First-principles data

r²SCAN gives cubic intermetallic TiVRhGa [F4̄3m, no. 216] an E_VBM − E_VBM(opposite spin) of 0.69 eV and a spin splitting between the conduction band edges of 0.13 eV.
SOGGA gives tetragonal PuPt₂Si₂ (plutonium platinum silicide) [P4/nmm, no. 129] (remark: not the ground state; doubtful: it includes the strain energy of another functional's geometry) an E_form of -1.0 eV atom⁻¹.